Computed values

According to DFT-r2SCAN, Fe$_{3}$Pt$_{2}$Ni$_{5}$ (P3m1) (remark: doubtful: it includes the strain energy of another functional's geometry) has an E$_{f}$ of 0.0 eV per atom. At the DFT-r2SCAN level, VRh5 (Cmmm) shows an E$_{f}$ of -0.3 eV per atom. At the DFT-r2SCAN level, HfZr2Cu4Si4 (Immm) shows a ρλ product along the least favorable axis of 22.9 ×10⁻¹⁶ Ω m². At the DFT-r2SCAN level, La$_{2}$SnO$_{2}$S$_{3}$ (Pnma) shows an elastic constant C$_{11}$ of 143 GPa, an elastic constant C$_{12}$ of 47.1 GPa, an elastic constant C$_{13}$ of 30.8 GPa, an elastic constant C$_{22}$ of 108 GPa, an elastic constant C$_{23}$ of 44.0 GPa and an elastic constant C$_{33}$ of 125 GPa. At the DFT-r2SCAN level, CaScIrO$_{6}$ (P$\bar{3}$1c) shows an rms thermal displacement of Ca atoms parallel to c at 298 K of 0.081 Å, a root-mean-square displacement of calcium perpendicular to the c axis at 298 K of 0.093 Å, an rms thermal displacement of Sc atoms parallel to c at 298 K of 0.110 Å, a root-mean-square displacement of scandium perpendicular to the c axis at 298 K of 0.076 Å, an rms thermal displacement of Ir atoms parallel to c at 298 K of 0.084 Å and a root-mean-square displacement of iridium perpendicular to the c axis at 298 K of 0.063 Å. According to DFT-r2SCAN, FeCd$_{2}$ (Cmcm) (lattice fixed to that of FeZn$_{2}$) has a lowest optical phonon frequency at Γ (imaginary shown as negative) of 65.54 cm-1. According to G₀W₀@r2SCAN, hexagonal YAlO3 (P63/mmc) (on the r2SCAN structure) has a calculated electronic band gap of 6.2 eV. According to DFT-HSE06, CdAlBiTe (R3m) has a calculated electronic band gap of 0.6 eV. At the DFT-r2SCAN level, Ti$_{6}$NiC$_{4}$ (Cmcm) shows a Bader volume averaged over Ti sites of 9.1 Å3, a Bader volume averaged over Ni sites of 20.2 Å3 and a Bader volume averaged over C sites of 13.0 Å3. According to DFT-r2SCAN, MnFe$_{6}$Ga (P$\bar{6}$m2) has a mean atomic volume of 12 A^3/atom. At the r2SCAN+rVV10 level, C10H17N5O5 (P21) shows an n-type DOS effective mass of 6.0 m0, a conduction-band effective DOS at 300 K of 3.7e+20 cm^-3, a splitting between the lowest and second-lowest conduction bands of 0.01 eV, an effective hole mass of 3.5 m0, a valence-band density-of-states effective mass of 9.0 m0 and a valence-band effective DOS at 300 K of 6.7e+20 cm^-3. According to DFT-r2SCAN, Ba$_{2}$Pd$_{3}$As$_{3}$ (Immm) has an occupation n_5p per Ba atom of 6.0, a band center ε_5p − E$_{F}$ of occupied Ba states of -13.27 eV, an occupation n_4d per Pd atom of 9.4, a band center ε_4d − E$_{F}$ of occupied Pd states of -2.85 eV, an occupation n_4s per As atom of 1.7 and a band center ε_4s − E$_{F}$ of occupied As states of -10.99 eV. According to DFT-r2SCAN, Sc$_{2}$TaB$_{6}$ (P6/mmm) has a Bader volume averaged over Sc sites of 8.9 Å3, a Bader volume averaged over Ta sites of 12.5 Å3 and a Bader volume averaged over B sites of 9.3 Å3. At the DFT-r2SCAN level, rhombohedral perovskite LaCuO$_{3}$ shows an average frequency weighted by the La partial VDOS of 125 cm-1, an average frequency weighted by the Cu partial VDOS of 275 cm-1 and an average frequency weighted by the O partial VDOS of 369 cm-1. According to DFT-r2SCAN, TiWNbC3 (P3m1) has a calculated electronic band gap of 0.0 eV. At the DFT-r2SCAN level, Ca$_{2}$Rh$_{5}$B$_{2}$Sb (P4/mbm) shows a bulk modulus K of 158 GPa.